Compound	Symmetry	Theory	Absorption of a small sphere in water (400 to 700 nm) [μm²/μm³]	Absorption of a small sphere in water (700 to 1350 nm) [μm²/μm³]
Ni1 Ru4 Y5	P4/mmm	DFT-r2SCAN	20	6.9
Te3 Tl5	I4/mcm	r²SCAN+rVV10	8.2	3.5
Y3As2Te	P-3m1	r²SCAN+rVV10	8.0	14
Nb4C2SbP	P-6m2	DFT-r2SCAN	14	4.6
Cr1 Ir1 Mo1 Ni1	Pmmm	DFT-r2SCAN	6.9	2.6
Cr2 N1 Pt1 V1	P4/mmm	DFT-r2SCAN	13	4.7
Ni1 Rh5 S8	F-43m	DFT-r2SCAN	14	7.9
Co3Ga2Ge2	Immm	DFT-r2SCAN	16	7.3
Sc3RuGaAl2Ge2	Amm2	DFT-r2SCAN	9.1	3.8
Au1 B1 Pt2	R-3m	DFT-r2SCAN	16	4.3
Bi1 O6 Rh3	Cmmm	DFT-r2SCAN	14	11
Au2 In3 La3	P-62m	DFT-r2SCAN	21	5.0
Al7 In6	R-3m	DFT-r2SCAN	2.1	0.53
Ni2 Pd1 Sc1	P4/mmm	DFT-r2SCAN	10	3.3
Mg1 Ni8 Sn4 Sr1	I422	DFT-r2SCAN	21	7.2
Ir1 Sn2 Y1	Cmcm	DFT-r2SCAN	14	4.7
In4 Mg1 Rh1	I4/mcm	DFT-r2SCAN	13	5.2
Al1 Pt1 Rh1 Sc1	F-43m	DFT-r2SCAN	20	7.3
Al3 Mg1 Zn1	P2₁/m	DFT-r2SCAN	4.7	1.3
Ni8 Pt1 Zr3	R3m	DFT-r2SCAN	14	3.2
C1 Te1 Y2	R-3m	DFT-r2SCAN	12	3.4
Au1 Ba1 Ga2 Ge1	I-4m2	DFT-r2SCAN	16	4.8
Ag1 Au6 Pd1	P4/mmm	DFT-r2SCAN	27	3.6
Cu6 Nb1 S8 Ti1	P-4m2	DFT-r2SCAN	3.7	1.4
Rh1 Ta2 V1	Ama2	DFT-r2SCAN	11	2.8
Sc4Ga2Al5	P2/m	DFT-r2SCAN	14	6.4
Ca1 Ge4 La1 Pd2	Amm2	DFT-r2SCAN	19	7.9
Ga1 In1 Pd2 Sr1	P4/nmm	DFT-r2SCAN	35	3.9
B1 S1 Ta1	R-3m	r²SCAN+rVV10	12	6.4
Ru1 Tc3	P6₃/mmc	DFT-r2SCAN	6.4	3.3
LaPtAg2	Cmcm	DFT-r2SCAN	19	6.1
Ga2 Sc2 Zn15	R-3m	DFT-r2SCAN	7.9	3.7